| Crystal | Symmetry | System | Theory | Remark | Result |
|---|---|---|---|---|---|
| SnAgPdRh | F-43m | - | DFT-r2SCAN | - | Re ε<sub>r</sub> at 633 nm wavelength -3.5; imaginary part of the dielectric function at 633 nm 14 |
| Zn<sub>4</sub>PdSc<sub>5</sub> | P4/mmm | - | DFT-r2SCAN | - | unscreened Drude ħω_p 4.36 eV; minimum principal-axis bare plasma energy ħω_p,min 3.81 eV; energy of the lowest-lying plasmon 12.93 eV; plasmonic quality factor −ε<sub>1</sub>/ε<sub>2</sub> at 633 nm 0.05; percentage of solar radiation absorbed by an opaque slab 47 %; daylight transmittance of a 10 nm film 34 % |
| Bi<sub>3</sub>In<sub>4</sub>Se | I-42m | - | DFT-r2SCAN | - | crystallographic density D<sub>x</sub> 6.443 g/cm3; avg. NN distance r<sub>NN</sub> 2.849 Å; cell length a 6.726 Å; lattice constant c 13.28 Å; avg. distance from Bi to its 4 NNs 2.936 Å |
| Ga<sub>3</sub>Mg<sub>7</sub> | C2/m | - | DFT-r2SCAN | - | formation energy per atom -0.10 eV atom⁻¹ |
| zincblende Si<sub>0.5</sub>Ge<sub>0.5</sub> | - | (C<sub>Si</sub> + H<sub>i</sub>) complex, alloy in an ordered configuration | DFT-HSE06 | C_Si–H_i(-1) can rearrange into a lower defect; C_Si–H_i can rearrange into a lower defect | total magnetic moment in charge state -1 0 μB |
| half-Heusler SnAuMg | F-43m | (110) face | the study of adsorption in HSE06+D4 (starting from r2SCAN's structures) | - | energy change on hydrogen adsorption using the HSE06 hybrid functional with Grimme's D4 dispersion -0.177 eV |
| La2OS2 | P21/c | - | DFT-r2SCAN | - | average frequency weighted by the La partial VDOS 122 cm⁻¹; average frequency weighted by the O partial VDOS 339 cm⁻¹; average frequency weighted by the S partial VDOS 207 cm⁻¹ |
| MgY<sub>3</sub>Sr<sub>3</sub>Se<sub>8</sub> | R-3m | - | r2SCAN+rVV10 | - | V<sub>zz</sub>(Mg) 0.03 ×10²¹ V/m² |